DFT results

Q: What does r2SCAN give for NdRh₆Sb₄ (space group P6̄m2, #187)?
A: The unit-cell volume is 201.1 Å³ and the number of atoms in the cell is 11.

Task: estimate the HSE06 result for W₃Au (space group Pm3̄n, #223).
Answer: unit-cell volume 127.4 Å³ and number of formula units Z 2

Q: What does SOGGA11 give for AuGaTe₂ (space group I4̄2d, #122)?
A: The unit-cell volume (16 atoms) is 503.4 Å³.

Q: What does r2SCAN give for AcAg₄Cd₂ (space group I4/mmm, #139)?
A: The unit-cell volume (14 atoms) is 303.5 Å³.

Task: estimate the r2SCAN result for Fe₆CoGe (space group I4/mmm, #139).
Answer: unit-cell volume (16 atoms) 191.5 Å³

Q: What does PET-OMat-S (machine-learned potential) give for LaRu₃Si₂ (space group P6/mmm, #191) (remark: doubtful: it relaxed to a cell whose proportions differ from the given one's by over 8%)?
A: The unit-cell volume is 101.5 Å³ and the number of atoms in the cell is 6.

Task: estimate the PBEsol result for 19H-SiC (space group P3m1, #156).
Answer: unit-cell volume 393.3 Å³ and number of atoms in the cell 38

Q: What does rev-vdW-DF2 give for Pb₃C₂Ge (space group P3m1, #156)?
A: The unit-cell volume is 275.3 Å³, the number of formula units Z is 2 and the volume per atom is 22.94 Å³.

Q: What does PBEsol give for Hf₂TiCo₃Ge₂Si (space group Pm, #6)?
A: The unit-cell volume (9 atoms) is 125.8 Å³.

Task: estimate the r2SCAN+rVV10 result for Zn₄Sb₂Te₃ (space group I4₁/amd, #141).
Answer: unit-cell volume 1036 Å³ and number of formula units Z 4

Task: estimate the PET-OMAD-S (machine-learned potential) result for HfTaW₂Ge₂ (space group P4mm, #99).
Answer: unit-cell volume (6 atoms) 99.45 Å³

Task: estimate the r2SCAN result for Cs2NdReN4 (space group Pmn21).
Answer: unit-cell volume 716.2 Å³ and number of atoms in the cell 32

Q: What does r2SCAN give for zinc-blende GaP (space group F-43m)?
A: The unit-cell volume is 162.1 Å³ and the number of atoms in the cell is 8.

Q: What does r2SCAN give for Zr₆RuIn₂ (space group P6̄2m, #189)?
A: The unit-cell volume (Z = 1) is 197.6 Å³ and the volume per atom is 21.95 Å³.

Task: estimate the LDA result for HfZr₃S₈ (space group C222, #21).
Answer: unit-cell volume 532.8 Å³ and number of formula units Z 2

Task: estimate the SevenNet-l3i5 (machine-learned potential) result for Ni₂Ge (space group P6₃/mmc, #194).
Answer: unit-cell volume (6 atoms) 71.01 Å³

Q: What does PBE give for LiVCoGe (space group F4̄3m, #216)?
A: The unit-cell volume (Z = 4) is 191.2 Å³.

Q: What does SevenNet-l3i5 (machine-learned potential) give for GeSc₂S₄ (space group I4̄m2, #119)?
A: The unit-cell volume (Z = 2) is 289.7 Å³.

Q: What does r2SCAN give for Ti₂Pt₃AuAl₁₄ (space group I4mm, #107)?
A: The unit-cell volume (40 atoms) is 666.4 Å³.

Task: estimate the SevenNet-0 (machine-learned potential) result for cubic Laves phase TiCo₂.
Answer: unit-cell volume 294.2 Å³ and number of formula units Z 8

Task: estimate the SevenNet-l3i5 (machine-learned potential) result for BeZn3HgTe5 (space group P1).
Answer: unit-cell volume (10 atoms) 295.0 Å³

Task: estimate the r2SCAN result for RaBaPtTe (space group F4̄3m, #216).
Answer: unit-cell volume 553.6 Å³, number of formula units Z 4 and volume per atom 34.60 Å³

Task: estimate the PBEsol result for SrHfO₃ (space group Amm2, #38).
Answer: unit-cell volume 137.6 Å³ and number of formula units Z 2

Task: estimate the SOGGA result for Mg₂LaPd (space group Cmcm, #63).
Answer: unit-cell volume (16 atoms) 366.1 Å³

Task: estimate the r2SCAN+U result for NiAlMo₂O₈ (space group P1, #1).
Answer: unit-cell volume (24 atoms) 246.2 Å³

Task: estimate the PBEsol result for Ni₃Sn (space group P6₃/mmc, #194).
Answer: unit-cell volume (8 atoms) 99.36 Å³ and volume per atom 12.42 Å³

Task: estimate the r2SCAN+U+rVV10 result for Hg₃MnBr₈ (space group R3̄m, #166).
Answer: unit-cell volume (hexagonal axes, Z = 3) 1041 Å³

Task: estimate the r2SCAN-L result for Ag₃SF₂ (space group C2/m, #12).
Answer: unit-cell volume 192.9 Å³, number of formula units Z 2 and volume per atom 16.08 Å³

Task: estimate the r2SCAN+rVV10 result for YSn₂Te₄ (space group Cmcm, #63).
Answer: unit-cell volume 894.6 Å³, number of formula units Z 4 and volume per atom 31.95 Å³

Task: estimate the HSE06 result for In₂BiSb (space group P4̄m2, #115).
Answer: unit-cell volume (Z = 1) 146.8 Å³

Q: What does rVV10 give for VNIF₃ (space group P1̄, #2)?
A: The unit-cell volume (Z = 2) is 223.4 Å³.

Q: What does r2SCAN+rVV10 give for Rb₂PdICl₃ (space group Amm2, #38)?
A: The unit-cell volume is 468.7 Å³, the number of atoms in the cell is 14 and the volume per atom is 33.48 Å³.